Sr3RuSe6 (R-3c) by r2SCAN meta-GGA => formation energy from the elements -1.22 eV per atom
Au6CuIn2 (P42/mnm) by AM05 (remark: doubtful: it includes the strain energy of another functional's geometry) => formation energy from the elements -0.11 eV per atom
LaNiPoO6 (C2, #5) by r²SCAN+U => formation energy from the elements -1.73 eV per atom
Ti3TaC (Pm-3m, #221) by vdW-DF-cx => formation energy from the elements -0.30 eV per atom
MgCuP (P6_3mc, #186) by r2SCAN meta-GGA => formation energy from the elements -0.46 eV per atom
Cd2Ta2O7 (C2/m, #12) by r2SCAN meta-GGA => formation energy from the elements -2.44 eV per atom
Na3TlFe2O6 (C2/m) by r²SCAN+U => formation energy from the elements -1.59 eV per atom
Li3La4CuO4Te4 (P-42m, #111) by r2SCAN meta-GGA => formation energy from the elements -2.41 eV per atom
Ba4SrBi3O12 (C2/m, #12) by r2SCAN meta-GGA => formation energy from the elements -2.15 eV per atom
Ba2ScUO6 (Fm-3m) by r²SCAN+U => formation energy from the elements -3.61 eV per atom
RhPdPt2 (R-3m, #166) by r2SCAN meta-GGA => formation energy from the elements -0.03 eV per atom
Rb2LaScS4 (P2/m) by r²SCAN+rVV10 => formation energy from the elements -2.06 eV per atom
Ti4ZnInN2 (P-6m2, #187) by r2SCAN meta-GGA => formation energy from the elements -1.18 eV per atom
La2YCuTe5 (Cmc21) by r²SCAN+rVV10 => formation energy from the elements -1.53 eV per atom
CoPdB2 (Amm2) by WC (remark: doubtful: it includes the strain energy of another functional's geometry) => formation energy from the elements -0.13 eV per atom
MgZnGeSe4 (I-4, #82) by DFT (PBEsol) => formation energy from the elements -0.62 eV per atom
CrIrAl2 (Fm-3m, #225) by HSE06 hybrid DFT (remark: doubtful: it includes the strain energy of another functional's geometry) => formation energy from the elements -0.75 eV per atom
Fe2P-type Ni2P by revPBE+D3 => formation energy from the elements -0.62 eV per atom; vs experiment: formation enthalpy -184.9 kJ/mol, or -0.6388 eV/atom (hexagonal, 298 K)
Rb3ScTh2Te6 (C2/m, #12) by r²SCAN+rVV10 => formation energy from the elements -1.40 eV per atom
Co4Si3Ge5 (P-43m, #215) by HSE06 hybrid DFT (remark: doubtful: it includes the strain energy of another functional's geometry) => formation energy from the elements -0.06 eV per atom
Ca4Ag3Au (P4/mmm, #123) by r2SCAN meta-GGA => formation energy from the elements -0.41 eV per atom
rock-salt NaF by r²SCAN+rVV10 => formation energy from the elements -2.98 eV per atom; vs experiment: formation enthalpy -569 kJ/mol (standard enthalpy)
IrSn (P21/c) by HSE06 hybrid DFT => formation energy from the elements -0.20 eV per atom
Y5SiS4 (I4/m) by r2SCAN meta-GGA => formation energy from the elements -2.05 eV per atom
HoSeF (Pnma, #62) by r2SCAN meta-GGA => formation energy from the elements -3.22 eV per atom
RbTlCu2I4 (I222) by DFT (PBEsol) => formation energy from the elements -0.66 eV per atom
Mg6Rh2Ag (P-3m1, #164) by r2SCAN meta-GGA => formation energy from the elements -0.30 eV per atom
WRhIr (P2_1/m, #11) by r2SCAN meta-GGA => formation energy from the elements -0.27 eV per atom
Mn2CoPo3 (Cmc2_1, #36) by r2SCAN meta-GGA => formation energy from the elements -0.03 eV per atom
GaCl2F (Pnna, #52) by r²SCAN+rVV10 => formation energy from the elements -1.83 eV per atom
Ag2SeBr8 (P-1) by r²SCAN+rVV10 => formation energy from the elements -0.19 eV per atom
Ti3ZnB4 (Pmmm, #47) by r²SCAN+rVV10 (remark: doubtful: it includes the strain energy of another functional's geometry) => formation energy from the elements -0.91 eV per atom